r2SCAN+rVV10 gives Cd(NO3)2·4H2O [Fdd2, No. 43] a shortest H–O bond length of 0.97 Å, a shortest N–O bond length of 1.23 Å and a shortest Cd–O bond length of 2.27 Å.
r²SCAN predicts that KCu2TaS4 [Ama2] has a shortest Ta–S bond length of 2.28 Å, a shortest Cu–S bond length of 2.31 Å and a shortest K–S bond length of 3.41 Å.
r2SCAN+rVV10 gives Tl2HgGeCl6 [P-1] a shortest Ge–Cl bond length of 2.60 Å, a shortest Hg–Cl bond length of 2.63 Å and a shortest Tl–Cl bond length of 3.23 Å.
r2SCAN+U predicts that Mn3O2F4 [P42/mnm] has a shortest Mn–O bond length of 1.86 Å and a shortest Mn–F bond length of 1.97 Å.
r²SCAN gives CuRuF7 [Imma] a shortest Cu–F bond length of 1.84 Å and a shortest Ru–F bond length of 1.84 Å.
r2SCAN+rVV10 gives PuPbBa2S5 [Cmc2_1, No. 36] a shortest Pu–S bond length of 2.67 Å, a shortest Pb–S bond length of 2.71 Å and a shortest Ba–S bond length of 3.11 Å.
r²SCAN gives Sn3GaNi4Ca2 [P-4m2, No. 115] a shortest Ni–Ga bond length of 2.50 Å, a shortest Ni–Sn bond length of 2.50 Å and a shortest Ca–Sn bond length of 3.29 Å.
r²SCAN predicts that Pd6HfMg5 [Immm, No. 71] has a shortest Hf–Pd bond length of 2.72 Å and a shortest Mg–Pd bond length of 2.74 Å.
r²SCAN predicts that IrTbGe [Pnma, No. 62] has a shortest Ir–Ge bond length of 2.54 Å and a shortest Tb–Ge bond length of 2.98 Å.
r2SCAN+rVV10 predicts that ZrEr2Rb2S6 [C2/m, No. 12] has a shortest Zr–S bond length of 2.59 Å, a shortest Er–S bond length of 2.70 Å and a shortest Rb–S bond length of 3.28 Å.
r²SCAN gives SnNiSrGe2 [I4mm, No. 107] a shortest Ni–Ge bond length of 2.42 Å, a shortest Ni–Sn bond length of 2.54 Å and a shortest Sr–Sn bond length of 3.32 Å.
r²SCAN predicts that Ti2BN [Cmcm, No. 63] has a nearest-neighbour B–B distance of 1.78 Å and a shortest Ti–N bond length of 2.00 Å.
r²SCAN gives Zn6AuIrBa2 [Fm-3m, No. 225] a shortest Ir–Zn bond length of 2.41 Å, a shortest Au–Zn bond length of 2.49 Å and a shortest Ba–Zn bond length of 3.47 Å.
r²SCAN predicts that SnVNb14 [P4/mmm, No. 123] has a nearest-neighbour Nb–Nb distance of 2.79 Å, a shortest Nb–V bond length of 2.82 Å and a shortest Nb–Sn bond length of 2.93 Å.
r²SCAN gives Y3Rh2 [P-3m1] a shortest Y–Rh bond length of 2.92 Å.
r²SCAN gives Al4Fe3Mn2 [P-3m1, No. 164] a nearest-neighbour Fe–Fe distance of 2.49 Å, a shortest Mn–Al bond length of 2.53 Å, a nearest-neighbour Al–Al distance of 2.57 Å and a shortest Fe–Al bond length of 2.58 Å.